Calculated properties

| compound | space group | theory | remark | result |
|---|---|---|---|---|
| Pb5Si3 | Amm2 | r2SCAN+SOC | - | unit cell volume (Z = 2) 515.9 Å³ |
| PdSnSe4 | P2_1/c | PET-MAD-S 1.6 (machine-learned potential) | doubtful: it relaxed to a cell whose proportions differ from the given one's by over 8% | conventional cell volume 290.3 Å³; number of atoms in the cell 12; volume per atom 24.20 Å³ |
| Zr2N | P42/mnm | SevenNet-0 (machine-learned potential) | - | cell volume V 98.30 Å³; number of atoms in the cell 6 |
| Pb2MnWO6 | P2_1/c | PBEsol | not the ground state | unit cell volume 258.4 Å³; number of atoms in the cell 20 |
| CrFe3Co4 | Fmm2 | PET-OMat-S (machine-learned potential) | - | unit-cell volume 346.3 Å³; number of atoms in the cell 32; volume per atom 10.82 Å³ |
| Au3NbS3Se | R3m | HSE06 | - | unit-cell volume (hexagonal axes, Z = 3) 639.5 Å³ |
| NaAgCl2 | P3m1 | PBE+SOC | - | cell volume V (Z = 1) 115.6 Å³; volume per atom 28.90 Å³ |
| Nb3C2 | P4/mbm | PBEsol | - | unit cell volume 118.4 Å³; number of atoms in the cell 10 |
| TaW2MoS8 | P-6m2 | PBE+D3(BJ) | - | cell volume V 212.3 Å³; number of atoms in the cell 12 |
| ordered Ga0.25Al0.75As | P-4m2 | PET-OMAD-S (machine-learned potential) | - | volume of the conventional unit cell (8 atoms) 182.9 Å³; volume per atom 22.87 Å³ |
| Ta2S5 | C2/m | PBE+D3(BJ) | - | unit cell volume 281.8 Å³; number of formula units Z 2; volume per atom 20.13 Å³ |
| Zn2AlSbTe2 | Imm2 | r2SCAN+rVV10 | - | unit cell volume 342.0 Å³; number of formula units Z 2 |